Simulation summary

| Formula | Space group | Theory | Field gradient Vzz (Mg) [×10²¹ V/m²] | Field gradient's asymmetry (Mg) | Quadrupole coupling size (Mg) [MHz] | Highest NQR line (Mg) [MHz] | Field gradient Vzz (In) [×10²¹ V/m²] | Field gradient's asymmetry (In) |
|---|---|---|---|---|---|---|---|---|
| InAu$_{2}$Mg | Pm, No. 6 | r2SCAN meta-GGA | 0.17 | 0.80 | 0.800 | 0.219 | 6.55 | 0.03 |